Computed values

Calculations on S2 Sb1 (C2/m) with HSE06+SOC yield an undoped Seebeck coefficient along the best-conducting direction at 900 K of -161 uV/K, a Seebeck coefficient S of the undoped material at 900 K along the axis of second-highest conductivity of 460 uV/K and an undoped Seebeck coefficient along the third-best conducting direction at 900 K of -260 uV/K.
With r2SCAN+SOC, we obtain for BiMgO3 (Pnma) (remark: The undoped crystal's own electrons and holes change the coefficient by 10 μV/K or more up to 10²¹ per cm³ at 300 K, up to 10²¹ at 600 K and up to 10²¹ at 900 K, and the second set's often at heavier doping and lower temperature too. Those values hang on the overlap, and on giving electrons and holes the same relaxation time. r2SCAN can close a real gap. HSE06 gives these bands no gap) a thermopower S (undoped, T = 300 K) of 1 uV/K, a thermopower S (undoped, T = 600 K) of 0 uV/K and a thermopower S (undoped, T = 900 K) of 1 uV/K.
Calculations on Sc2SiS (R-3m) with r2SCAN+SOC (remark: The undoped crystal's own electrons and holes change the coefficient by 10 μV/K or more up to 10²¹ per cm³ at 300 K, up to 10²¹ at 600 K and up to 10²¹ at 900 K, and the second set's often at heavier doping and lower temperature too. Those values, of which some even have their sign reversed, hang on the overlap, and on giving electrons and holes the same relaxation time. r2SCAN can close a real gap. HSE06 gives these bands no gap) yield an undoped a-axis Seebeck coefficient at 300 K of -2 uV/K, an undoped a-axis Seebeck coefficient at 600 K of -6 uV/K, an undoped a-axis Seebeck coefficient at 900 K of -8 uV/K, a Seebeck coefficient S$_c$ of the undoped material at 300 K of -15 uV/K, a Seebeck coefficient S$_c$ of the undoped material at 600 K of -30 uV/K and a Seebeck coefficient S$_c$ of the undoped material at 900 K of -44 uV/K.
With r2SCAN+SOC, we obtain for Cd1 Cu2 S2 Se2 Sn1 (Fmm2) (remark: The undoped crystal's own electrons and holes change the coefficient by 10 μV/K or more up to 10¹⁸ per cm³ at 300 K, up to 10¹⁹ at 600 K and up to 10²⁰ at 900 K, and the second set's often at heavier doping and lower temperature too. Those values, of which some even have their sign reversed, hang on the gap, and on giving electrons and holes the same relaxation time. r2SCAN usually makes a gap too narrow. HSE06 gives these bands a gap of 0.82 eV) an undoped a-axis Seebeck coefficient at 300 K of -272 uV/K, an undoped a-axis Seebeck coefficient at 600 K of -128 uV/K, an undoped a-axis Seebeck coefficient at 900 K of -86 uV/K, a Seebeck tensor component S$_{bb}$ at 300 K without doping of -190 uV/K, a Seebeck tensor component S$_{bb}$ at 600 K without doping of -83 uV/K and a Seebeck tensor component S$_{bb}$ at 900 K without doping of -51 uV/K.
Calculations on the zirconium titanium selenide Zr$_2$TiSe$_6$ (C2/m) with r2SCAN+SOC (remark: The undoped crystal's own electrons and holes change the coefficient by 10 μV/K or more up to 10¹⁹ per cm³ at 300 K, up to 10²⁰ at 600 K and up to 10²⁰ at 900 K, and the second set's often at heavier doping and lower temperature too. Those values hang on the gap, and on giving electrons and holes the same relaxation time. r2SCAN usually makes a gap too narrow. HSE06 gives these bands a gap of 0.47 eV) yield a thermopower S (undoped, T = 300 K) of 74 uV/K, a thermopower S (undoped, T = 600 K) of 51 uV/K and a thermopower S (undoped, T = 900 K) of 48 uV/K.
Calculations on intermetallic LaCuSn (P6$_3$/mmc) with HSE06+SOC yield an undoped a-axis Seebeck coefficient at 300 K of -14 uV/K, an undoped a-axis Seebeck coefficient at 600 K of -24 uV/K, an undoped a-axis Seebeck coefficient at 900 K of -28 uV/K, a Seebeck coefficient S$_c$ of the undoped material at 300 K of 9 uV/K, a Seebeck coefficient S$_c$ of the undoped material at 600 K of 13 uV/K and a Seebeck coefficient S$_c$ of the undoped material at 900 K of 5 uV/K.
Calculations on Ge1 Si3 (P$\bar{4}$m2) with r2SCAN+SOC (remark: The undoped crystal's own electrons and holes change the coefficient by 10 μV/K or more up to 10¹⁸ per cm³ at 600 K and up to 10¹⁹ at 900 K, and the second set's often at heavier doping and lower temperature too. Those values hang on the gap, and on giving electrons and holes the same relaxation time. r2SCAN usually makes a gap too narrow. HSE06 gives these bands a gap of 0.89 eV) yield a thermopower S (undoped, T = 300 K) of 69 uV/K, a thermopower S (undoped, T = 600 K) of 91 uV/K and a thermopower S (undoped, T = 900 K) of 72 uV/K.
Calculations on the zinc aluminum telluride Zn$_3$Al$_2$Te$_6$ (R3) with r2SCAN+SOC yield an undoped a-axis Seebeck coefficient at 900 K of -464 uV/K and a Seebeck coefficient S$_c$ of the undoped material at 900 K of 356 uV/K.
With HSE06+SOC, we obtain for the yttrium silver tin sulfide Y$_3$Ag$_3$SnS$_8$ (R$\bar{3}$m) a thermopower S (undoped, T = 600 K) of -122 uV/K and a thermopower S (undoped, T = 900 K) of -85 uV/K.
With HSE06+SOC, we obtain for As1 Cd1 P1 Si1 (Cc) a Seebeck coefficient S of the undoped material at 900 K along the axis of second-highest conductivity of -383 uV/K and an undoped Seebeck coefficient along the third-best conducting direction at 900 K of -195 uV/K.
With HSE06+SOC, we obtain for the indium tin selenide InSnSe$_3$ (P$\bar{1}$) a thermopower S (undoped, T = 300 K) of 3 uV/K, a thermopower S (undoped, T = 600 K) of 4 uV/K and a thermopower S (undoped, T = 900 K) of 4 uV/K.
Calculations on Ag5 As1 Se4 (P1) with HSE06+SOC yield a thermopower S (undoped, T = 900 K) of -442 uV/K.